Crystal, Symmetry, System, Theory, Remark, Result, expt.
Tm(0001) (P63/mmc) grown on Te(10-10) (P3121), -, -, r2SCAN+rVV10, this method failed a lab check: work of separation, work of separation W_sep 2.88 J/m^2, -
Sn2Ru2Y2C, C2/m, -, DFT (r2SCAN), -, average Bader volume of Y 16.2 Å^3; average Bader volume of Ru 20.6 Å^3; average Bader volume of Sn 26.8 Å^3; average Bader volume of C 13.0 Å^3, -
monazite-type BiPO4, P21/c, interstitial Li, r2SCAN with HSE06 band edges, further charges may be stable, (+/0) level relative to the valence band maximum 4.61 eV; (+/0) level's depth below the conduction band minimum 0.72 eV, -
SnFeLi4O6, C2, -, hybrid DFT (HSE06), -, maximum magnitude of the atomic-sphere moment μ(Fe) 3.35 Bohr magnetons, -
Fr2Ag2HfSe4, C222, -, hybrid DFT (HSE06), -, theoretical electronic band gap 2.6 eV, -
P63/mmc La(0001) on R3c LiTaO3(11-20), -, -, r2SCAN+rVV10, this method failed a lab check: work of separation, work of separation W_sep 1.87 J/m^2, -
TlZnCsF4, I4mm, -, PET-MAD-S 1.6 (machine-learned potential), without LO-TO splitting, highest-frequency Γ mode without LO–TO splitting 407 1/cm, -
monoclinic TiBa2O4, -, -, r2SCAN+D3, -, length of lattice vector a 6.114 angstrom; unit cell dimension b 7.654 angstrom; c-axis length 11.822 angstrom; crystallographic angle β 117.47 deg, -
BaSe2O5, P21/c, electrons, HSE06+SOC, -, absolute Seebeck coefficient S(T = 900 K) at doping level N = 1e+18 cm⁻³ -766 μV K⁻¹; absolute Seebeck coefficient S(T = 900 K) at doping level N = 1e+19 cm⁻³ -568 μV K⁻¹; absolute Seebeck coefficient S(T = 900 K) at doping level N = 1e+20 cm⁻³ -369 μV K⁻¹; absolute Seebeck coefficient S(T = 900 K) at doping level N = 1e+21 cm⁻³ -171 μV K⁻¹, -
ZnTe, P63mc, "Zn(Te), on the 2b lattice site, (x, y, z) = (1/3, 2/3, 0.22)", r2SCAN+rVV10 with HSE06 band edges, -, (2+/+) level relative to the valence band maximum 0.62 eV; (2+/+) level's depth below the conduction band minimum 1.71 eV; (+/0) level relative to the valence band maximum 0.69 eV; (+/0) level's depth below the conduction band minimum 1.64 eV; (0/-) level relative to the valence band maximum 1.41 eV; (0/-) level's depth below the conduction band minimum 0.92 eV, -
Rb2O2, Immm, -, DFT (r2SCAN), -, ΔEf -1.1 eV per atom, "formation enthalpy = -472 kJ/mol, or -1.223 eV/atom (298 K)"
Si7P8, C2/m, -, hybrid DFT (HSE06), -, theoretical minimum direct band gap 0.93 eV; crystal density 2.05 g/cc; formation energy ΔEcp relative to the most competing phases 38 meV atom⁻¹, -
TiN(100) contact to 1L-BiOI, -, -, r2SCAN+rVV10 with HSE06 band edges, "this method failed a lab check: a barrier's change between two contacts, against spectra", hole barrier height 2.84 eV, -
Sc2AsTe, R3m, -, DFT (r2SCAN), -, G 50.1 GPa; elastic modulus (E) 124 GPa; Poisson's ratio ν 0.24; crystal density 5.28 g/cc; modulus of hydrostatic compression 77.9 GPa; universal anisotropy index A^U 0.12, -
α-PbO2-type GeO2, -, -3% equibiaxial strain in (010), hybrid DFT (HSE06), -, longest Ge bond length in the first coordination shell 1.943 angstrom; εzz (z normal to the (010) plane) 2.624 %, -
V2TaC3, P-6m2, -, PBEsol+SOC, -, average DOS within approximately ±0.4 eV of the Fermi level 0.770 states/eV per atom; maximum spin magnetic moment on a single atom 0.539 Bohr magnetons; maximum absolute local orbital moment 0.019 Bohr magnetons, -
Nb2SiGeSe2, P-4m2, -, DFT (r2SCAN), -, average DOS within approximately ±0.4 eV of the Fermi level 0.421 states/eV per atom, -
AlZnON, Pmc21, "V(N) (q = 0), under nitrogen-rich conditions", DFT (r2SCAN), -, energy of formation with atoms fixed at their unrelaxed positions 4.54 eV, -
NaB6C, Amm2, +2% biaxial strain in the (001) plane, DFT (r2SCAN), doubtful, orientationally averaged effective hole mass (harmonic average) 0.564 mₑ, -
Nb5Au, P-1, -, SevenNet-0 (machine-learned potential), doubtful: it relaxed to a cell whose proportions differ from the given one's by over 8%, bulk modulus B 173 GPa, -
CsNaThCl6, P-31c, -, r2SCAN+rVV10, -, mean atomic volume 36 Å^3/atom, -
ScZrCu2GeSi, I4mm, -, DFT (r2SCAN), -, crystal density 6.30 g/cc; formation energy ΔEcp relative to the most competing phases 84 meV atom⁻¹; atomization energy per atom 4.97 eV per atom; electronic DOS g(EF) 0.59 per eV per atom, -
MgWO4(11-1) (P2/c) grown on InTaO4(11-1) (P2/c), -, -, r2SCAN+rVV10, -, work of separation W_sep 2.35 J/m^2; d_min (film–substrate) 1.93 angstrom; interface dipole potential step ΔV -0.19 eV, -
Pd4YCa3, Pm, -, DFT (r2SCAN), -, net spin moment 0.0 Bohr magnetons per atom, -